Computed values

Sc3AlIn2N6 (space group Cm); r2SCAN; unit-cell volume (24 atoms): 272.8 Å³
AsSeBr (space group P2_1/m); HSE06+D3(BJ); volume of the unit cell: 151.5 Å³; number of formula units Z: 2
CsTaO3 (space group P4mm); r²SCAN+rVV10; cell volume: 88.55 Å³; number of atoms in the cell: 5
BaPtZn (space group P6_3/mmc); r2SCAN; unit cell volume: 156.4 Å³; number of atoms in the cell: 6
Co2PdFe2 (space group C2/m); PBEsol; unit cell volume (10 atoms): 117.5 Å³
CaLi2 (space group Fd-3m); HSE06; volume of the conventional unit cell (24 atoms): 686.9 Å³
CrSe (space group P6_3/mmc); MACE-MPA-0 (machine-learned potential) (remark: not the ground state); unit-cell volume: 76.47 Å³; number of formula units Z: 2; volume per atom: 19.12 Å³
L12 ZrIr3 (space group Pm-3m); PBE; unit cell volume: 62.88 Å³; number of formula units Z: 1
ZnGeO2 (space group Cmc2_1); PBE; unit cell volume: 196.1 Å³; number of formula units Z: 4
A15 Nb3Ir; PET-MAD-S 1.6 (machine-learned potential); volume of the unit cell (8 atoms): 136.6 Å³
Cs2Br2Cl3F (space group P3m1); HSE06; cell volume: 368.8 Å³; number of formula units Z: 1
Th4N4BrF3 (space group I4mm); r2SCAN; unit cell volume: 427.8 Å³; number of formula units Z: 2
La3ScO6 (space group R-3); r²SCAN+rVV10; cell volume (hexagonal axes): 981.6 Å³; number of formula units Z: 6
CsP4F13 (space group I-4); PBE+D3(BJ); unit cell volume (Z = 2): 638.6 Å³
tetragonal BaTiO3; rigid-ion Morse (force field) (remark: doubtful); volume of the conventional unit cell: 64.12 Å³; number of formula units Z: 1
MgCu4P2 (space group P4_2/mnm); r²SCAN+D3(BJ); cell volume (14 atoms): 185.0 Å³